Calculated properties

r²SCAN run on Mg₂TaPt₄Si₃ [P4̄m2] finished: compression modulus = 165 GPa
r²SCAN run on Y2PtSi [Amm2] finished: compression modulus = 98 GPa
r²SCAN run on orthorhombic BaPbO₃ finished: compression modulus = 117 GPa
PET-OMAD-S (machine-learned potential) run on SrAg₄Sn [F4̄3m] finished: compression modulus = 72 GPa